{"compound": "alpha-nickel pyrophosphate (Ni2P2O7)", "method": "r²SCAN+U", "molar heat capacity at constant volume at 50 K [J/(mol K)]": 21, "molar heat capacity at constant volume at 100 K [J/(mol K)]": 68, "molar heat capacity at constant volume at 200 K [J/(mol K)]": 136, "molar heat capacity at constant volume at 298 K [J/(mol K)]": 178, "molar heat capacity at constant volume at 600 K [J/(mol K)]": 236, "molar heat capacity at constant volume at 1000 K [J/(mol K)]": 258}
{"compound": "YCu", "space_group": "Pm-3m", "method": "PET-OMAD-S (machine-learned potential)", "average linear CTE at room temperature [×10⁻⁶ K⁻¹]": 14.16, "average Grüneisen parameter at room temperature": 1.528, "Cp at room temperature [J/(mol K)]": 49.58, "entropy at 298.15 K [J/(mol K)]": 85.12}
{"compound": "Sc4RuRh2Sn", "space_group": "R-3m", "method": "r²SCAN", "ΔE_hull [meV/atom]": 78, "cohesive energy Ec [eV per atom]": 5.38, "DOS(EF) [per eV per atom]": 0.37, "unenhanced Sommerfeld coefficient γ [mJ/(mol K²)]": 7.04, "calculated density [g/cm^3]": 7.01, "spin-orbit-corrected formation energy per atom [eV per atom]": -0.811}
{"compound": "Ta4Mo5", "space_group": "I4/mmm", "method": "r²SCAN", "ΔE_hull [meV/atom]": 79, "cohesive energy Ec [eV per atom]": 6.78, "DOS(EF) [per eV per atom]": 0.51, "unenhanced Sommerfeld coefficient γ [mJ/(mol K²)]": 10.80, "calculated density [g/cm^3]": 13.4, "spin-orbit-corrected formation energy per atom [eV per atom]": -0.124}
{"compound": "ScPd6Cu", "space_group": "Fm-3m", "method": "r²SCAN", "ΔE_hull [meV/atom]": 55, "cohesive energy Ec [eV per atom]": 4.50, "DOS(EF) [per eV per atom]": 0.81, "unenhanced Sommerfeld coefficient γ [mJ/(mol K²)]": 15.20, "calculated density [g/cm^3]": 10.36}
{"compound": "Ta2PdPt", "space_group": "Cmmm", "method": "r²SCAN", "ΔE_hull [meV/atom]": 59, "cohesive energy Ec [eV per atom]": 6.92, "DOS(EF) [per eV per atom]": 0.63, "unenhanced Sommerfeld coefficient γ [mJ/(mol K²)]": 5.96, "calculated density [g/cm^3]": 17.12, "spin-orbit-corrected formation energy per atom [eV per atom]": -0.491}
{"compound": "Ba9Sb3N2", "space_group": "P-3m1", "method": "r²SCAN+rVV10", "ΔE_hull [meV/atom]": 61, "cohesive energy Ec [eV per atom]": 3.70, "DOS(EF) [per eV per atom]": 0.48, "unenhanced Sommerfeld coefficient γ [mJ/(mol K²)]": 16.0, "calculated density [g/cm^3]": 5.56, "spin-orbit-corrected formation energy per atom [eV per atom]": -0.989}
{"compound": "ilmenite-type zinc metastannate (ZnSnO3)", "method": "r²SCAN", "molar heat capacity at constant volume at 50 K [J/(mol K)]": 15.0, "molar heat capacity at constant volume at 100 K [J/(mol K)]": 40.0, "molar heat capacity at constant volume at 200 K [J/(mol K)]": 77.0, "molar heat capacity at constant volume at 298 K [J/(mol K)]": 97.0, "molar heat capacity at constant volume at 600 K [J/(mol K)]": 116.5, "molar heat capacity at constant volume at 1000 K [J/(mol K)]": 121.5}
{"compound": "B2 RuAl", "space_group": "Pm-3m", "method": "PBEsol+DMFT", "Sommerfeld coefficient γ [mJ/(mol K²)]": 4.596}
{"compound": "Cd2SiS4", "space_group": "Pnma", "system": "temperature: 300", "method": "self-consistent phonons (a learned potential corrected by r²SCAN+rVV10, on DFT's structure as the potential relaxed it when warm)", "vibrational entropy at 300 K by SCPH in a potential corrected to r2SCAN [J/(mol K)]": 217.0, "lowest temperature of dynamical stability from SCPH with an r2SCAN-corrected MLIP [K]": 0.0, "lattice anharmonicity σ at room temperature (SCPH with an r²SCAN-corrected force field, zero-point effects omitted)": 0.23}
{"compound": "Sc4Fe2NiBe", "space_group": "R-3m", "system": "double counting: fixed, bands: pbesol, kelvin: 600", "method": "PBEsol+DMFT at 600 K with a fixed double counting", "magnetic-ion PDOS normalized to the total DOS at the poorer DMFT gap edge (0 when the gap is absent or determined by a wide band) [%]": 0.00, "electronic heat capacity coefficient by DMFT [mJ/(mol K²)]": 32.8}
{"compound": "Mg4PtBi", "space_group": "C2/c", "method": "r²SCAN", "ΔE_hull [meV/atom]": 78, "cohesive energy Ec [eV per atom]": 2.92, "DOS(EF) [per eV per atom]": 0.33, "unenhanced Sommerfeld coefficient γ [mJ/(mol K²)]": 4.62, "calculated density [g/cm^3]": 6.01, "spin-orbit-corrected formation energy per atom [eV per atom]": -0.430}
{"compound": "Mg2Pt4Pd2B", "system": "(101) film, about 9 Å thick ({111} on the underlying cubic axes), with Ag for the outermost Mg", "method": "PBEsol+DMFT", "Sommerfeld coefficient γ [mJ/(mol K²)]": 9.909}
{"compound": "Ta2Ru5ZnB2", "space_group": "P4/mbm", "method": "r²SCAN", "ΔE_hull [meV/atom]": 0.0, "cohesive energy Ec [eV per atom]": 6.62, "DOS(EF) [per eV per atom]": 0.46, "unenhanced Sommerfeld coefficient γ [mJ/(mol K²)]": 10.8, "calculated density [g/cm^3]": 12.48, "spin-orbit-corrected formation energy per atom [eV per atom]": -0.497}
{"compound": "HfMoP", "space_group": "P-62m", "method": "r²SCAN", "molar heat capacity at constant volume at 50 K [J/(mol K)]": 13.5, "molar heat capacity at constant volume at 100 K [J/(mol K)]": 36.6, "molar heat capacity at constant volume at 200 K [J/(mol K)]": 59.1, "molar heat capacity at constant volume at 298 K [J/(mol K)]": 66.9, "molar heat capacity at constant volume at 600 K [J/(mol K)]": 72.6, "molar heat capacity at constant volume at 1000 K [J/(mol K)]": 74.1}
{"compound": "MnSnSe4", "space_group": "P2/m", "method": "r²SCAN+rVV10", "molar heat capacity at constant volume at 50 K [J/(mol K)]": 49.8, "molar heat capacity at constant volume at 100 K [J/(mol K)]": 102.0, "molar heat capacity at constant volume at 200 K [J/(mol K)]": 134.4, "molar heat capacity at constant volume at 298 K [J/(mol K)]": 142.2, "molar heat capacity at constant volume at 600 K [J/(mol K)]": 147.6, "molar heat capacity at constant volume at 1000 K [J/(mol K)]": 148.8}
{"compound": "manganese aluminum boride MAB phase (Mn2AlB2)", "space_group": "Cmmm", "system": "(001)-plane biaxial strain: +2%", "method": "PBEsol+DMFT", "Sommerfeld coefficient γ [mJ/(mol K²)]": 20.220}
{"compound": "Pd8CuIn2", "space_group": "C2/m", "method": "r²SCAN", "ΔE_hull [meV/atom]": 62, "cohesive energy Ec [eV per atom]": 4.10, "DOS(EF) [per eV per atom]": 0.40, "unenhanced Sommerfeld coefficient γ [mJ/(mol K²)]": 10.4, "calculated density [g/cm^3]": 11.14}
{"compound": "TiCo3", "system": "slab model of the (0001) surface, film thickness ~8 Å", "method": "PBEsol+DMFT", "Sommerfeld coefficient γ [mJ/(mol K²)]": 32.052}
{"compound": "amorphous Si62B17Y11Al10 oxynitride with 20% N", "method": "r²SCAN+rVV10", "remark": "a learned potential made the glass", "phonon entropy Sph (T = 300 K) [k_B per atom]": 1.61, "zero-point energy per atom [meV/atom]": 105}
{"compound": "Cu2Sb with Ag on 8 of 16 Cu sites and Al on 3 of 8 Sb sites", "method": "r²SCAN", "remark": "it fails the test of stability", "relative volume change upon formation from the pure elements [%]": -4.22, "formation enthalpy ΔHf [eV/atom]": 0.0518, "energy relative to competing phases [eV/atom]": 0.1493}
{"compound": "amorphous (SnO2)0.67(SiO2)0.25(WO3)0.08", "method": "r²SCAN+rVV10", "remark": "a learned potential made the glass", "phonon entropy Sph (T = 300 K) [k_B per atom]": 2.24, "zero-point energy per atom [meV/atom]": 78.1}
{"compound": "AuAlSn", "space_group": "C2/m", "method": "r²SCAN", "ΔE_hull [meV/atom]": 112, "cohesive energy Ec [eV per atom]": 3.60, "DOS(EF) [per eV per atom]": 0.29, "unenhanced Sommerfeld coefficient γ [mJ/(mol K²)]": 2.04, "calculated density [g/cm^3]": 9.19, "spin-orbit-corrected formation energy per atom [eV per atom]": -0.200}
{"compound": "Co73Ta12Si9P6 glass", "method": "r²SCAN", "remark": "a learned potential made the glass; some cells are partly ordered", "phonon entropy Sph (T = 300 K) [k_B per atom]": 3.54, "zero-point energy per atom [meV/atom]": 38.5}